First-principles data

C<sub>24</sub>H<sub>32</sub>Cl<sub>2</sub>N<sub>8</sub>O<sub>2</sub>Pt (#2) by hybrid DFT (HSE06) → calculated VBM–CBM gap 3.49 eV
Ge<sub>3</sub>PbSSe<sub>3</sub> (#8), -1.5% [010] uniaxial strain by vdW-DF2 → E<sub>strained</sub> − E<sub>unstrained</sub> 0.851 meV/atom, σ (uniaxial, tension positive) -0.620 GPa
HgMg<sub>2</sub>SSe<sub>3</sub>Zn (#8), at 3 GPa by hybrid DFT (HSE06) → calculated VBM–CBM gap 2.39 eV
Rh<sub>6</sub>Sn<sub>6</sub>Sr (#71) by DFT (r2SCAN) → L* (CIELAB colour) 75, a* value 3, yellowness (b*) 3, chroma C* 4
AsBaCdF (#129), +1.5% [001] uniaxial strain by DFT-PBEsol → lowest zone-centre optic mode frequency (negative when imaginary) 57.09 cm^-1
beta-N<sub>4</sub>Si<sub>3</sub>, Ge<sub>Si</sub>–Mg<sub>Si</sub> pair by hybrid DFT (HSE06) (remark: the host may rearrange around Ge_Si–Mg_Si(+1)) → spin magnetic moment in the +1 charge state 1 μ_B
Fe3(PO4)2(OH)3 (Pbcn) by r2SCAN+U → E_above_hull 28 meV/atom, volumetric mass density 3.62 g/cm3 [lab value: density 3.35 g/cm³ (kryzhanovskite, calculated from X-ray cell)]
AlRu<sub>2</sub>Sc (100) (#123), terminated by RuAl over ScRu by DFT (r2SCAN) → work function φ 4.71 eV
Ca<sub>2</sub>Mg<sub>4</sub>Zn (#166) by DFT (r2SCAN) → shortest Mg–Mg bond length 2.87 angstrom, Mg–Zn nearest-neighbor distance 2.94 angstrom, Ca–Zn nearest-neighbor distance 3.21 angstrom
Rb4OsN3 (P-1) by hybrid DFT (HSE06) → calculated VBM–CBM gap 1.12 eV
Ag<sub>2</sub>CaMg<sub>10</sub> (#69) by DFT (r2SCAN) → formation energy -0.09 eV per atom
KLuW2O8 (C2/c) by PBE0 → calculated VBM–CBM gap 5.91 eV
Al<sub>4</sub>B<sub>6</sub>O<sub>15</sub> (#146), point defect Al<sub>i</sub> by hybrid DFT (HSE06) → charge-state transition level (+3/+1) referenced to the VBM 3.29 eV, charge-state transition level (+3/+1) under the CBM 4.47 eV, charge-state transition level (+1/−1) referenced to the VBM 4.96 eV, charge-state transition level (+1/−1) under the CBM 2.80 eV, charge-state transition level (−1/−2) referenced to the VBM 6.90 eV, charge-state transition level (−1/−2) under the CBM 0.86 eV
Fe<sub>3</sub>InPt<sub>4</sub> (#47), fixed Fe<sub>3</sub>Pt<sub>4</sub>Al cell by PBEsol+DMFT → maximum dynamically screened moment of a d shell in the paramagnetic state 2.527 μ_B, largest unscreened (instantaneous) d-shell local moment 2.756 μ_B
IIn (#63) by DFT (r2SCAN) (remark: of the electrons alone, at long wavelengths) → n 2.86, birefringence δ 0.185
As<sub>2</sub>Hf<sub>6</sub>Ni (#189) by PBEsol+DMFT → maximum dynamically screened moment of a d shell in the paramagnetic state 0.055 μ_B, largest unscreened (instantaneous) d-shell local moment 1.075 μ_B, mass enhancement factor 1.022
Al<sub>3</sub>La<sub>9</sub>N<sub>2</sub> (#164) by DFT (r2SCAN) → electric field gradient (EFG) V<sub>zz</sub> at nitrogen nuclei 0.00 ×10²¹ V/m²
zinc-blende AlAs, Be<sub>Al</sub>–Be<sub>Al</sub> pair by DFT (r2SCAN) → E<sub>rel</sub> (lowest found at r = 5.68 Å, q = -2, zero at the nearest pair) -0.13 eV
Bi<sub>2</sub>In<sub>4</sub>PSb (#82) by MACE-MPA-0 (machine-learned potential) (remark: without LO-TO splitting) → maximum zone-center phonon frequency (no LO-TO splitting) 271 cm^-1
Tb2Ge2O7 (P41212) by DFT (r2SCAN) (remark: 4f levels left out) → E_above_hull 0.0 meV/atom, volumetric mass density 6.57 g/cm3
Ir<sub>2</sub>LaSi (#63) by DFT (r2SCAN) → Drude plasma energy ħΩ_p 2.86 eV, root-mean-square Fermi velocity 3.89 ×10⁵ m/s, figure of merit ρ<sub>0λ</sub> 24.7 ×10⁻¹⁶ Ω m², ω<sub>p</sub>,min 2.28 eV, largest principal plasma frequency 3.64 eV, ρλ along the most favorable axis 16.5 ×10⁻¹⁶ Ω m²
Cu7Ag (I4/mmm) by DFT (r2SCAN) → one-dimensional rms displacement of Cu atoms at 0 K 0.043 angstrom, one-dimensional rms displacement of Ag atoms at 0 K 0.036 angstrom
K3CeAc2S6 (C2/m) by r2SCAN+rVV10 → Ce–S nearest-neighbor distance 2.89 angstrom, Ac–S nearest-neighbor distance 2.99 angstrom, K–S nearest-neighbor distance 3.22 angstrom
Pd<sub>2</sub>ScY (#123) by DFT (r2SCAN) → real dielectric function ε<sub>1</sub>(633 nm) -6.3, imaginary part of the dielectric function at 633 nm 7.4